Calculated properties

Nb3TcCo2 in Fmm2; r2SCAN; enthalpy of formation -0.1 eV per atom
YAu2Zn in Fm-3m, No. 225; r2SCAN; enthalpy of formation -0.7 eV per atom
YHfSb in P4/nmm, No. 129; r2SCAN+rVV10; enthalpy of formation -0.9 eV per atom
Ca(SCN)2 in Pm, No. 6; r2SCAN; enthalpy of formation -0.5 eV per atom
Cs2SnAs2 in Ibam, No. 72; r2SCAN; enthalpy of formation -0.6 eV per atom
ordered GaGe0.5Si1.5P in R3m, No. 160; r2SCAN; enthalpy of formation -0.2 eV per atom
Y2AsO4(N3) in P-1, No. 2; r2SCAN+rVV10; enthalpy of formation -2.0 eV per atom
VFe5Ga2 in I41/amd, No. 141; PBE; enthalpy of formation -0.1 eV per atom
Ag3Au in Fm-3m, No. 225; PBEsol; enthalpy of formation 0.0 eV per atom
Ba2NiFeO6 in R-3m; PBE+U; enthalpy of formation -2.0 eV per atom
ordered Cs0.75Li0.25Sn in P-1, No. 2; r2SCAN; enthalpy of formation -0.4 eV per atom
HfGe4SiN8 in R3m; PET-OMAD-S (machine-learned potential); enthalpy of formation -0.5 eV per atom